First-principles data

Compound & Space group & System & Functional & Remark & Result \\
\hline
LiN$_{3}$Si$_{2}$ & #36 & Si antisite on the Li site (SiLi), under the most favorable growth conditions for the defect & r2SCAN with HSE06 band edges & - & midgap formation energy 4.79 eV \\
Te$_{7}$Ti$_{3}$ & #12 & - & r2SCAN+rVV10 & - & volume per atom 28.6 Å^3/atom \\
Bi$_{6}$O$_{20}$P$_{4}$Sr & #2 & O self-interstitial (O$_{i}$), under the most favorable growth conditions for the defect & r2SCAN with HSE06 band edges & - & formation energy E$_{f}$ of the defect with charge +4 for a Fermi level at the top of the valence band -0.11 eV; formation energy E$_{f}$ of the defect with charge +3 for a Fermi level at the top of the valence band 0.23 eV; formation energy E$_{f}$ of the defect with charge +2 for a Fermi level at the top of the valence band 0.97 eV; formation energy E$_{f}$ of the defect with charge +1 for a Fermi level at the top of the valence band 1.79 eV; formation energy E$_{f}$ of the defect with charge 0 for a Fermi level at the top of the valence band 2.77 eV; formation energy E$_{f}$ of the defect with charge -1 for a Fermi level at the top of the valence band 5.37 eV \\
CdMnNi$_{2}$ & #139 & lattice fixed to that of MnCdAl$_{2}$ & PBEsol & doubtful & spin-orbit-induced magnetic anisotropy energy (positive for an easy axis) -0.079 meV per atom \\
AlO$_{8}$RbSe$_{2}$ & #164 & pressurized to 12 GPa & r2SCAN & doubtful & directionally averaged hole effective mass (harmonic mean) 2.445 m_0 \\
HfSe2 & P-3m1 & - & HSE06+D3 & - & net spin moment 0.00 Bohr magnetons per atom \\
P-3m1 PtSe2(0001) on R-3m Bi2Te3(0001) & - & - & r2SCAN+rVV10 & - & shortest interatomic distance across the interface 3.47 Å \\
CoIrLa$_{8}$Rh$_{2}$ & #10 & - & r2SCAN & - & volume per atom 32.6 Å^3/atom \\